Simulation summary

compound & space group & case & theory & remark & result \\
\hline
CdAlSbTe & R3m & - & HSE06 & - & computed energy band gap 1.6 eV \\
Ti5Pt6Zn & Immm & - & r2SCAN & - & Fermi-level density of states g(E_F) in the presence of SOC 0.64 per eV per atom; cohesive energy with SOC 5.55 eV atom⁻¹ \\
CuY₂B₄O₁₀ & P2₁/c & at 300 K & r2SCAN & - & 100 × F_cubic/F_harmonic at classical thermal displacements 11; percentage share of four-phonon interactions in the scattering of heat-conducting phonons 4; percentage of lattice thermal conductivity from wave-like tunnelling 7 \\
intermetallic TiMnIr₆ & P4/mmm & - & r2SCAN & - & average atomic basin volume of titanium from Bader analysis 8.3 Å^3; average atomic basin volume of manganese from Bader analysis 9.0 Å^3; average atomic basin volume of iridium from Bader analysis 16.0 Å^3 \\
Rb9BaCu2Sb4 & Cm & close pair & PBEsol & doubtful: the moment doesn't fit the electron count, so bands are partly filled on this k-mesh & computed largest eigenvalue gap in the neighborhood of the Fermi level 0.609 eV; computed energy separation between the highest filled and lowest empty states 0.000 eV \\
intermetallic TaZr₃ & Pmm2 & - & PBEsol & - & electronic DOS in a window of about ±0.2 eV centered on the Fermi energy 1.139 states/eV per atom; mean Fermi velocity ⟨v_F⟩ 3.406 10⁵ m/s; Drude plasma energy ħω_p averaged over directions 4.794 eV; orientation-averaged ρλ product 9.278 10⁻¹⁶ Ω m² \\
RbNa3Cu2As2 & Pm & - & r2SCAN & - & V/N 24 Å3/atom \\
magnesium zinc oxide (Mg₃ZnO₄) & Pmmm & - & PET-OMAD-S (machine-learned potential) & - & V/N 9 Å3/atom \\
barium bismuth iridium oxide (Ba₂BiIr₃O₁₂) & C2/m & - & r2SCAN & - & avg. Bader charge (Ba) 1.68 e; avg. Bader charge (Bi) 2.17 e; avg. Bader charge (Ir) 2.17 e; avg. Bader charge (O) -1.00 e \\
copper indium gallium selenide (Cu₂InGaSe₄) & I4̄2m & - & r2SCAN & - & 3d-projected electron count per Cu site in the occupied bands 9.8; copper 3d band centre (filled states only, valence band top at zero) -1.87 eV; 5s-projected electron count per In site in the occupied bands 1.1; indium 5s band centre (filled states only, valence band top at zero) -6.66 eV; 5p-projected electron count per In site in the occupied bands 1.5; 4s-projected electron count per Ga site in the occupied bands 1.1 \\
Cs₂H₂As₂O₇ & C2/c & - & r2SCAN & - & magnitude of C_Q(H) 0.146 MHz; highest NQR transition frequency for H 0.117 MHz; electric field gradient V_zz at As -13.5 ×10²¹ V/m²; electric field gradient asymmetry η at the arsenic nucleus 0.98; magnitude of C_Q(As) 102 MHz; highest NQR transition frequency for As 58.5 MHz \\
intermetallic La₂Au₃Ga₄Al & P4̄m2 & - & r2SCAN & - & reflectance at 450 nm 52 %; reflectance at 550 nm 54 %; reflectance at 633 nm 55 %; reflectance at 650 nm 55 % \\
intermetallic RhInBi & F4̄3m & - & r2SCAN & - & absorption cross section per unit volume of a small sphere in water from 400 to 700 nm 20 μm²/μm³; absorption cross section per unit volume of a small sphere in water from 700 to 1350 nm 6.0 μm²/μm³ \\
rubidium cadmium phosphide (Rb₄CdP₂) & R3̄m & - & r2SCAN & - & calculated density 3.015 g/cc; average nearest-neighbor distance ⟨d_NN⟩ 3.007 angstrom; unit cell dimension a 5.957 angstrom; length of lattice vector c 27.76 angstrom; average distance from the Cd site to its 2 nearest neighbors 2.401 angstrom \\
rhombohedral BiAgSe₂ & R3̄m & - & AFQMC on cohesion (with the RPA's size correction) & - & atomisation energy per atom calculated with AFQMC 2.98 eV atom⁻¹; relative correlation contribution to the cohesive energy 71 % \\
CaYNi2Ge4 & Amm2 & - & r2SCAN & - & C11 169 GPa; C12 46.4 GPa; C13 91.3 GPa; C22 142 GPa; C23 65.6 GPa; C33 164 GPa \\